First-principles data

Formula & Space group & System & Functional & Remark & Result \\
\hline
Ba3UZr2O9 & P-3m1 & - & r2SCAN+U & - & calculated band gap 1.05 eV \\
KCd(OCN)3 & Pnma & - & r2SCAN meta-GGA & - & gap slope with pressure 76.7 meV/GPa; calculated gap slope with log volume -2.12 eV; calculated least direct gap slope with log volume -1.80 eV; hydrostatic bulk modulus 27.6 GPa \\
GaIn$_3$N$_2$Sb$_2$ & Pm & - & DFT-LDA & doubtful: it includes the strain energy of another functional's geometry & energy of formation -0.04 eV per atom \\
Gd(OH)$_2$Cl & Pnma & - & r2SCAN+rVV10 & - & electron density of states mass 20 m_e; effective density of conduction states at 300 K 2.3e+21 per cm³; distance to the next conduction band of its spin 0.00 eV; distance to the conduction bottom of the other spin 0.04 eV; hole mass 1.9 m_e; hole density of states mass 2.1 m_e \\
Ba2CuMgV2F14 & C2/c & - & r2SCAN+U & - & hole mass (along [101]) 20 m_e \\
NaAlS$_2$ & R$\bar{3}$m & - & DFT (PBEsol) & - & calculated band gap 1.02 eV \\
bismuthinite (Bi$_2$S$_3$) & Pnma & - & revPBE+D3 & without LO-TO splitting & top optical phonon 298 cm⁻¹ \\
Sr$_2$Ca$_6$Ir & Fm$\bar{3}$m & Zr$_\text{Ca}$, substitution level 1/24 & r2SCAN meta-GGA & - & substitution energy 1.11 eV \\
Ba$_3$Ge$_2$B$_6$O$_{16}$ & P$\bar{1}$ & - & r2SCAN meta-GGA & - & band gap's slope at 300 K (by thermal expansion) -0.09 meV/K; band gap's zero point shift (by thermal expansion) -31 meV; band gap's shift at 300 K (by thermal expansion) -49 meV \\
GeF2 & P212121 & - & r2SCAN+rVV10 and r2SCAN & - & electron Frohlich coupling 5.52; hole Frohlich coupling 7.96; mean longitudinal polar phonon 41 meV \\
Y$_3$Ag$_2$Zn & P4/mmm & - & r2SCAN meta-GGA & - & elastic constant (C11) 105 GPa; elastic constant (C12) 51.9 GPa; elastic constant (C13) 52.8 GPa; elastic constant (C33) 103 GPa; elastic constant (C44) 37.8 GPa; elastic constant (C66) 39.1 GPa \\
LuNiZn4 & P-6m2 & - & r2SCAN meta-GGA & - & interband ε2 (0.5 eV) 131; interband ε2 (0.75 eV) 56; interband ε2 (1 eV) 24; interband ε2 (1.25 eV) 17; interband ε2 (1.5 eV) 12; interband ε2 (2 eV) 16 \\
ZrNiH3 & Cmcm & - & r2SCAN meta-GGA & - & interband ε2 (3 eV) 11; interband ε2 (5 eV) 8.5 \\
Ba2InAsTe5 & Cmc21 & - & r2SCAN+rVV10 & - & gap slope with pressure 15.0 meV/GPa; calculated gap slope with log volume -0.51 eV; calculated least direct gap slope with log volume 0.21 eV; hydrostatic bulk modulus 33.9 GPa \\
LiBeAsO$_4$ & R3 & - & diffusion Monte Carlo on cohesion (with LDA's fixed nodes) & - & cohesive energy by diffusion Monte Carlo 4.93 eV per atom \\
BaAgAuSiTe$_4$ & C2 & electrons in the conduction band & HSE06 + SOC & - & highest power factor over relaxation time (300 K) 3.8 ×10¹⁰ W/(m K² s); highest power factor over relaxation time (600 K) 8.8 ×10¹⁰ W/(m K² s); highest power factor over relaxation time (900 K) 15 ×10¹⁰ W/(m K² s) \\